With r2SCAN + spin-orbit coupling, we obtain for AlB2CoFe (Amm2) a κ (magnetic hardness) of 1.15, a theoretical maximum energy product of 64 kJ/m³ and a spin magnetisation of 0.57 T.